DFT results

crystal; symmetry; method; result
Zn2Sn2As3N; C2; harmonic phonons in HSE06 (as a correction to r2SCAN's); "lattice vibrational entropy at 298 K from HSE06 harmonic phonons 258.4 J/(mol K); heat capacity at 298 K in the harmonic approximation (HSE06) 180.8 J/(mol K); high-to-low edge ratio of the lowest-lying vibrational band gap with the HSE06 hybrid functional (1 for a gapless spectrum) 1.76; highest Γ-point phonon frequency without LO-TO splitting (HSE06) 533 cm⁻¹; wavenumber of the largest imaginary mode at the HSE06 level (written as negative, 0 if absent) 0 cm⁻¹; lowest ω_opt(Γ) from HSE06 (< 0 if imaginary) 74 cm⁻¹"
V4GaAl4; I4/mmm; DFT (r2SCAN); "cohesive energy 4.23 eV atom⁻¹; DOS at the Fermi level 0.35 per eV per atom; bare Sommerfeld coefficient 7.38 mJ/(mol K²); density 4.79 g/cm³"